First-principles data

CuCd2AlSe4 in I-42m by PET-OMat-S (machine-learned potential) => unit cell volume 412.5 Å³, number of atoms in the cell 16, volume per atom 25.78 Å³
ZnTlAlSe3Te in P1 by PET-OMAD-S (machine-learned potential) => unit-cell volume (Z = 1) 188.1 Å³
monoclinic CH3Br in P21/c, no. 14 by PET-OMat-S+D3(BJ) (machine-learned potential) => unit-cell volume (Z = 4) 274.6 Å³
Ta2Al4C5 in R-3m by r2SCAN meta-GGA => unit-cell volume (hexagonal axes, 33 atoms) 369.9 Å³